First-principles data

MnPt3O8 (R-3m) by HSE (remark: other calculations of this phase find no net moment) → net magnetic moment 3.0 μB per formula unit
FeCo3N (R-3m) by r²SCAN (remark: another spin order may be lower) → magnetic moment 7.98 μB/formula unit
cubic perovskite TlNiF3 by DFT-LDA (remark: not the ground state) → net magnetic moment 1.95 μB/formula unit
Mn11O12 (P4/nmm) by r2SCAN+U (remark: the magnetic order is undecided) → M_tot per f.u. 0.00 μ_B